Cs₂Cu₃O₄ [R3̄m, rhombohedral] / r2SCAN meta-GGA (remark: the magnetic order is undecided) / total spin moment per formula unit 3.00 μB
antifluorite beryllium carbide / r2SCAN meta-GGA / net magnetic moment 0.00 μB/formula unit
La₄AlN₃ [P4mm, tetragonal] / r2SCAN meta-GGA / total magnetic moment per formula unit 0.00 μB
Ca₄RuN₄ [P1̄, triclinic] / r2SCAN meta-GGA / total spin moment 0.00 μB per formula unit
InSbS₄ [I4̄, tetragonal] / r2SCAN meta-GGA / net magnetisation per formula unit 0.00 μ_B
CdFe₂Te₄ [I4̄, tetragonal] / r2SCAN meta-GGA / magnetic moment per formula unit 0.00 μB
Mn₃ZnN [Pm3̄m, cubic] / DFT (PBEsol) (remark: other calculations of this phase find no net moment) / net moment 3.80 μB/formula unit
Fe₆AuSn₄ [R3̄m, rhombohedral] / WC (remark: another spin order may be lower) / total magnetic moment 12.60 μB/formula unit
Sn₃Si₃Bi [P3m1, trigonal] / r2SCAN meta-GGA / net magnetic moment 0.00 μB/formula unit
hafnium ditelluride (HfTe₂) [P3̄m1, trigonal] / optB86b-vdW / net moment 0.00 μB/formula unit
RbCdAs [P63/mmc] / r²SCAN+rVV10 / magnetic moment 0.00 μB per formula unit
MnFe₂Al₄ [R3̄m, rhombohedral] / DFT (PBEsol) (remark: not the ground state) / magnetic moment 5.03 μB per formula unit
calcium metatantalate (CaTa₂O₆) [Pmmn, orthorhombic] / r2SCAN meta-GGA / magnetic moment 0.00 μB per formula unit
BaGa₂Te₄ [P4/nbm, tetragonal] / r²SCAN+rVV10 / magnetic moment per formula unit 0.00 μB
Sc₃VC₄ [Immm, orthorhombic] / r2SCAN meta-GGA / net magnetisation per formula unit 0.00 μ_B
Re₃Mn₃In₂C₂ [P4̄m2, tetragonal] / DFT (PBE) (remark: not the ground state) / magnetic moment per formula unit 6.49 μB
silicon nitride (Si₃N₄) [P6̄, hexagonal] / r2SCAN meta-GGA / magnetic moment 0.00 μB per formula unit
B₈SbAs₇ [F4̄3m, cubic] / r2SCAN meta-GGA / net magnetic moment 0.00 μB/formula unit
Fe₉Al₂In [P3̄m1, trigonal] / HSE06 hybrid DFT (remark: another spin order may be lower) / total magnetic moment per formula unit 25.74 μB
RbLuO₂ [P6₃/mmc, hexagonal] / r²SCANh / total magnetic moment 0.00 μB per formula unit
LiTiCl4 [I-4m2] / r²SCAN+rVV10 / total spin moment 0.00 μB/formula unit
ZrZnIn [Cmmm] / r2SCAN meta-GGA / total magnetic moment 0.00 μB/formula unit
Cr₃Rh₁₃ [Amm2, orthorhombic] / DFT (PBEsol) (remark: other calculations of this phase find no net moment) / net magnetisation per formula unit 2.51 μ_B
W₅SbO₁₈(NO₂) [Cm, monoclinic] / r²SCAN+U / total spin moment 0.00 μB per formula unit